Calculated properties

Mg2MnIn3S8 (C2/m) by r²SCAN → vib. entropy (50 K) 39 J/(mol K), vib. entropy (100 K) 125 J/(mol K), vib. entropy (200 K) 290 J/(mol K), vib. entropy (298 K) 410 J/(mol K), vib. entropy (600 K) 641 J/(mol K), vib. entropy (1000 K) 818 J/(mol K)
SrZrTeO6 (P312) by r²SCAN → vib. entropy (50 K) 15.3 J/(mol K), vib. entropy (100 K) 50.4 J/(mol K), vib. entropy (200 K) 120.6 J/(mol K), vib. entropy (298 K) 180.9 J/(mol K), vib. entropy (600 K) 315.0 J/(mol K), vib. entropy (1000 K) 423.9 J/(mol K)
EuSn (Cmcm) by r²SCAN → vib. entropy (50 K) 18.8 J/(mol K), vib. entropy (100 K) 44.6 J/(mol K), vib. entropy (200 K) 76.6 J/(mol K), vib. entropy (298 K) 96.0 J/(mol K), vib. entropy (600 K) 130.6 J/(mol K), vib. entropy (1000 K) 156.0 J/(mol K)
MgCoF6 (R-3) by r2SCAN+U → vib. entropy (50 K) 8.0 J/(mol K), vib. entropy (100 K) 36.0 J/(mol K), vib. entropy (200 K) 100.8 J/(mol K), vib. entropy (298 K) 156.8 J/(mol K), vib. entropy (600 K) 278.4 J/(mol K), vib. entropy (1000 K) 376.0 J/(mol K)
SrRuF6 (C2) by r²SCAN → vib. entropy (50 K) 24.0 J/(mol K), vib. entropy (100 K) 70.4 J/(mol K), vib. entropy (200 K) 152.8 J/(mol K), vib. entropy (298 K) 215.2 J/(mol K), vib. entropy (600 K) 341.6 J/(mol K), vib. entropy (1000 K) 440.8 J/(mol K)
Y3Au3Sb4 (I-43d) by r²SCAN → vib. entropy (50 K) 69 J/(mol K), vib. entropy (100 K) 182 J/(mol K), vib. entropy (200 K) 336 J/(mol K), vib. entropy (298 K) 431 J/(mol K), vib. entropy (600 K) 603 J/(mol K), vib. entropy (1000 K) 730 J/(mol K)
Pd5AgP (P4/mmm) by r²SCAN → vib. entropy (50 K) 27.3 J/(mol K), vib. entropy (100 K) 88.9 J/(mol K), vib. entropy (200 K) 185.5 J/(mol K), vib. entropy (298 K) 249.9 J/(mol K), vib. entropy (600 K) 368.2 J/(mol K), vib. entropy (1000 K) 457.1 J/(mol K)
Zr2FeNiSb2 (R3m) by r²SCAN → vib. entropy (50 K) 12.0 J/(mol K), vib. entropy (100 K) 52.2 J/(mol K), vib. entropy (200 K) 129.0 J/(mol K), vib. entropy (298 K) 183.0 J/(mol K), vib. entropy (600 K) 283.8 J/(mol K), vib. entropy (1000 K) 359.4 J/(mol K)
Mg3WN4 (Pmn21) by r²SCAN → vib. entropy (50 K) 5.6 J/(mol K), vib. entropy (100 K) 24.8 J/(mol K), vib. entropy (200 K) 76.0 J/(mol K), vib. entropy (298 K) 125.6 J/(mol K), vib. entropy (600 K) 239.2 J/(mol K), vib. entropy (1000 K) 334.4 J/(mol K)
cubic BaSi2 by r²SCAN → vib. entropy (50 K) 11.4 J/(mol K), vib. entropy (100 K) 33.0 J/(mol K), vib. entropy (200 K) 70.2 J/(mol K), vib. entropy (298 K) 96.3 J/(mol K), vib. entropy (600 K) 146.1 J/(mol K), vib. entropy (1000 K) 183.9 J/(mol K)
BaSrMg2Si2 (P4mm) by r²SCAN → vib. entropy (50 K) 21.6 J/(mol K), vib. entropy (100 K) 67.2 J/(mol K), vib. entropy (200 K) 145.2 J/(mol K), vib. entropy (298 K) 199.2 J/(mol K), vib. entropy (600 K) 300.6 J/(mol K), vib. entropy (1000 K) 376.2 J/(mol K)
Ag2MnTeO6 (R3) by r2SCAN+U → vib. entropy (50 K) 29 J/(mol K), vib. entropy (100 K) 75 J/(mol K), vib. entropy (200 K) 159 J/(mol K), vib. entropy (298 K) 228 J/(mol K), vib. entropy (600 K) 378 J/(mol K), vib. entropy (1000 K) 500 J/(mol K)
SnPO3F (P21/c) by r2SCAN+rVV10 → vib. entropy (50 K) 16.2 J/(mol K), vib. entropy (100 K) 43.8 J/(mol K), vib. entropy (200 K) 91.8 J/(mol K), vib. entropy (298 K) 129.6 J/(mol K), vib. entropy (600 K) 212.4 J/(mol K), vib. entropy (1000 K) 283.2 J/(mol K)
La2MnTiS6 (P21/c) by r²SCAN → vib. entropy (50 K) 34 J/(mol K), vib. entropy (100 K) 105 J/(mol K), vib. entropy (200 K) 231 J/(mol K), vib. entropy (298 K) 320 J/(mol K), vib. entropy (600 K) 487 J/(mol K), vib. entropy (1000 K) 613 J/(mol K)
Sr2Ca2SbAsO (I4mm) by r2SCAN+rVV10 → vib. entropy (50 K) 27.3 J/(mol K), vib. entropy (100 K) 86.8 J/(mol K), vib. entropy (200 K) 179.9 J/(mol K), vib. entropy (298 K) 243.6 J/(mol K), vib. entropy (600 K) 361.2 J/(mol K), vib. entropy (1000 K) 449.4 J/(mol K)
SrLaAgS3 (P21/m) by r2SCAN+rVV10 → vib. entropy (50 K) 28.8 J/(mol K), vib. entropy (100 K) 80.4 J/(mol K), vib. entropy (200 K) 162.0 J/(mol K), vib. entropy (298 K) 216.6 J/(mol K), vib. entropy (600 K) 318.0 J/(mol K), vib. entropy (1000 K) 393.6 J/(mol K)
MnO(SO4) (Pnma) by r2SCAN+U → vib. entropy (50 K) 5.6 J/(mol K), vib. entropy (100 K) 22.4 J/(mol K), vib. entropy (200 K) 64.4 J/(mol K), vib. entropy (298 K) 103.6 J/(mol K), vib. entropy (600 K) 196.0 J/(mol K), vib. entropy (1000 K) 277.2 J/(mol K)
SiS2 (Pna21) by r²SCAN → vib. entropy (50 K) 6.0 J/(mol K), vib. entropy (100 K) 20.4 J/(mol K), vib. entropy (200 K) 47.7 J/(mol K), vib. entropy (298 K) 70.2 J/(mol K), vib. entropy (600 K) 116.7 J/(mol K), vib. entropy (1000 K) 153.6 J/(mol K); vs experiment: SiS2 (Ibam): standard entropy 80.33 J/(mol K) (298 K)
cinnabar HgTe by r2SCAN+rVV10 → vib. entropy (50 K) 31.2 J/(mol K), vib. entropy (100 K) 57.8 J/(mol K), vib. entropy (200 K) 89.8 J/(mol K), vib. entropy (298 K) 109.2 J/(mol K), vib. entropy (600 K) 143.8 J/(mol K), vib. entropy (1000 K) 169.2 J/(mol K); vs experiment: HgTe (F-43m): standard entropy 106.7 J/(mol K) (298 K)
CuAu-ordered CuAlSe2 by r2SCAN+rVV10 → vib. entropy (50 K) 22.0 J/(mol K), vib. entropy (100 K) 55.2 J/(mol K), vib. entropy (200 K) 107.2 J/(mol K), vib. entropy (298 K) 142.8 J/(mol K), vib. entropy (600 K) 209.6 J/(mol K), vib. entropy (1000 K) 260.0 J/(mol K)
indium β-alumina (InAl11O17) by r²SCAN → vib. entropy (50 K) 26 J/(mol K), vib. entropy (100 K) 75 J/(mol K), vib. entropy (200 K) 226 J/(mol K), vib. entropy (298 K) 386 J/(mol K), vib. entropy (600 K) 780 J/(mol K), vib. entropy (1000 K) 1122 J/(mol K)
Zn3FeCr8S16 (R3m) by r²SCAN → vib. entropy (50 K) 36 J/(mol K), vib. entropy (100 K) 160 J/(mol K), vib. entropy (200 K) 448 J/(mol K), vib. entropy (298 K) 678 J/(mol K), vib. entropy (600 K) 1134 J/(mol K), vib. entropy (1000 K) 1484 J/(mol K)
brownmillerite Ca2Cr2O5 by r2SCAN+U → vib. entropy (50 K) 7.2 J/(mol K), vib. entropy (100 K) 37.8 J/(mol K), vib. entropy (200 K) 110.7 J/(mol K), vib. entropy (298 K) 173.7 J/(mol K), vib. entropy (600 K) 310.5 J/(mol K), vib. entropy (1000 K) 420.3 J/(mol K)
Ag2SiTe3 (Cc) by r2SCAN+rVV10 → vib. entropy (50 K) 63.6 J/(mol K), vib. entropy (100 K) 128.4 J/(mol K), vib. entropy (200 K) 214.8 J/(mol K), vib. entropy (298 K) 270.0 J/(mol K), vib. entropy (600 K) 372.0 J/(mol K), vib. entropy (1000 K) 447.6 J/(mol K)
Y6UO12 (R-3) by r²SCAN → vib. entropy (50 K) 21 J/(mol K), vib. entropy (100 K) 91 J/(mol K), vib. entropy (200 K) 253 J/(mol K), vib. entropy (298 K) 391 J/(mol K), vib. entropy (600 K) 684 J/(mol K), vib. entropy (1000 K) 918 J/(mol K)
Li2TaO3 (C2/m) by r²SCAN → vib. entropy (50 K) 6.0 J/(mol K), vib. entropy (100 K) 23.4 J/(mol K), vib. entropy (200 K) 68.4 J/(mol K), vib. entropy (298 K) 109.2 J/(mol K), vib. entropy (600 K) 199.8 J/(mol K), vib. entropy (1000 K) 273.0 J/(mol K)
MgW4O12 (P1) by r2SCAN+U → vib. entropy (50 K) 19 J/(mol K), vib. entropy (100 K) 73 J/(mol K), vib. entropy (200 K) 201 J/(mol K), vib. entropy (298 K) 313 J/(mol K), vib. entropy (600 K) 563 J/(mol K), vib. entropy (1000 K) 767 J/(mol K)
SrRuO3 (P21/m) by r²SCAN → vib. entropy (50 K) 6.5 J/(mol K), vib. entropy (100 K) 25.5 J/(mol K), vib. entropy (200 K) 67.5 J/(mol K), vib. entropy (298 K) 103.0 J/(mol K), vib. entropy (600 K) 179.0 J/(mol K), vib. entropy (1000 K) 240.0 J/(mol K)
In3Al5O12 (Ia-3d) by r²SCAN → vib. entropy (50 K) 14 J/(mol K), vib. entropy (100 K) 64 J/(mol K), vib. entropy (200 K) 194 J/(mol K), vib. entropy (298 K) 316 J/(mol K), vib. entropy (600 K) 600 J/(mol K), vib. entropy (1000 K) 838 J/(mol K)
BaGa2SiSe6 (P1) by r2SCAN+rVV10 → vib. entropy (50 K) 61 J/(mol K), vib. entropy (100 K) 151 J/(mol K), vib. entropy (200 K) 284 J/(mol K), vib. entropy (298 K) 374 J/(mol K), vib. entropy (600 K) 541 J/(mol K), vib. entropy (1000 K) 667 J/(mol K)
BaFe2As2 (I4/mmm) by r²SCAN → vib. entropy (50 K) 23.0 J/(mol K), vib. entropy (100 K) 67.0 J/(mol K), vib. entropy (200 K) 135.5 J/(mol K), vib. entropy (298 K) 181.5 J/(mol K), vib. entropy (600 K) 266.5 J/(mol K), vib. entropy (1000 K) 329.5 J/(mol K)
LaSiBO5 (P31) by r²SCAN → vib. entropy (50 K) 7.2 J/(mol K), vib. entropy (100 K) 28.8 J/(mol K), vib. entropy (200 K) 76.8 J/(mol K), vib. entropy (298 K) 120.0 J/(mol K), vib. entropy (600 K) 224.0 J/(mol K), vib. entropy (1000 K) 316.0 J/(mol K)